ordered CaHf0.5Ti0.5P2 (P2/m, monoclinic)
functional: r²SCAN
interband ε2 (3 eV): 9.0
interband ε2 (5 eV): 10

Sc3Au2Hg3 (P-62m)
functional: r²SCAN
field gradient Vzz (Sc): 2.93 ×10²¹ V/m²
field gradient's asymmetry (Sc): 0.75
quadrupole coupling size (Sc): 15.6 MHz
highest NQR line (Sc): 3.15 MHz

La3Ni2O7 (Cmcm)
functional: r²SCAN
energy above hull: 0.0 meV/atom
density: 7.12 g/cm³

Ti2Ge3 (Cmce, orthorhombic)
functional: r²SCAN
energy of formation: -0.41 eV per atom